Simulation summary

r²SCAN+rVV10 gives In₇Ir₉S₂₄ [C2/m, monoclinic] a volume of the conventional unit cell of 1635 Å³ and a number of atoms in the cell of 80.
DFT-PBEsol gives In₂GaPSb₂ [Imm2, orthorhombic] a volume of the conventional unit cell of 351.8 Å³ and a number of atoms in the cell of 12.
DFT (r2SCAN) gives MgCu₂TiTe₄ [Fmm2, orthorhombic] a volume of the conventional unit cell (32 atoms) of 919.4 Å³.
DFT (r2SCAN) predicts that Dy₂ZrS₅ [Pnma, orthorhombic] has a volume of the conventional unit cell of 649.6 Å³ and a number of atoms in the cell of 32.
r²SCAN+rVV10 gives AgCuSiSe₃ [Cc, monoclinic] a volume of the conventional unit cell (24 atoms) of 532.6 Å³.
DFT (LDA) gives RhGe₂ [I4/mcm, tetragonal] a volume of the conventional unit cell (Z = 4) of 182.1 Å³.
r²SCAN+rVV10 predicts that BiAs₃Se₆ [P2₁/m, monoclinic] has a volume of the conventional unit cell (Z = 2) of 514.0 Å³ and a volume per atom of 25.70 Å³.
PET-OMAD-S+D3(BJ) (machine-learned potential) gives stibnite Sb₂S₃ [Pnma, orthorhombic] a volume of the conventional unit cell of 435.3 Å³ and a number of formula units Z of 4.